With r2SCAN+U+rVV10, we obtain for monoclinic KAgFeCl5 (space group C2/c, #15) an electron density of states mass of 15 m_e, an effective density of conduction states at 300 K of 1.5e+21 per cm³, a distance to the next conduction band of its spin of 0.00 eV, a hole mass of 3.0 m_e, a hole density of states mass of 6.3 m_e and an effective density of valence states at 300 K of 3.9e+20 per cm³.
With r2SCAN+rVV10, we obtain for triclinic C30H24MnN4O8 (space group P-1, #2) an electron density of states mass of 6.1 m_e, an effective density of conduction states at 300 K of 3.8e+20 per cm³, a distance to the next conduction band of its spin of 0.48 eV, a distance to the conduction bottom of the other spin of 0.04 eV, a hole mass of 42 m_e and a hole density of states mass of 8.9 m_e.
With r2SCAN+rVV10, we obtain for Mg3Al2Se6 (space group R3) an electron density of states mass of 0.26 m_e, an effective density of conduction states at 300 K of 3.2e+18 per cm³, a distance to the next conduction band of 1.01 eV, a hole mass of 1.6 m_e, a hole density of states mass of 4.9 m_e and an effective density of valence states at 300 K of 2.7e+20 per cm³.
Calculations on orthorhombic Nb2S2IBr (space group Imm2, #44) with r2SCAN+rVV10 yield an electron density of states mass of 2.0 m_e, an effective density of conduction states at 300 K of 7.2e+19 per cm³, a distance to the next conduction band of 0.37 eV, a hole mass of 4.3 m_e, a hole density of states mass of 4.2 m_e and an effective density of valence states at 300 K of 2.2e+20 per cm³.
Calculations on orthorhombic SrCe2ZnN4 (space group Cmcm, #63) with r2SCAN meta-GGA yield an electron density of states mass of 12 m_e, an effective density of conduction states at 300 K of 1.1e+21 per cm³, a distance to the next conduction band of 0.00 eV, a hole mass of 1.6 m_e, a hole density of states mass of 4.4 m_e and an effective density of valence states at 300 K of 2.3e+20 per cm³.
With r2SCAN meta-GGA, we obtain for UH2Te (space group Pmmn) an electron density of states mass of 6.7 m_e, an effective density of conduction states at 300 K of 4.3e+20 per cm³, a distance to the next conduction band of its spin of 0.07 eV, a hole mass of 0.45 m_e, a hole density of states mass of 0.51 m_e and an effective density of valence states at 300 K of 9.2e+18 per cm³.
Calculations on Ni2HTeO6 (space group P1) with r2SCAN+U yield an electron density of states mass of 8.6 m_e, an effective density of conduction states at 300 K of 6.3e+20 per cm³, a distance to the next conduction band of its spin of 1.80 eV, a hole mass of 3.7 m_e, a hole density of states mass of 4.3 m_e and an effective density of valence states at 300 K of 2.3e+20 per cm³.
Calculations on CuSb(PO4)2 (space group P21/m) with r2SCAN meta-GGA yield an electron density of states mass of 2.5 m_e, an effective density of conduction states at 300 K of 1e+20 per cm³, a distance to the next conduction band of its spin of 0.06 eV, a hole mass of 2.0 m_e, a hole density of states mass of 5.6 m_e and an effective density of valence states at 300 K of 3.3e+20 per cm³.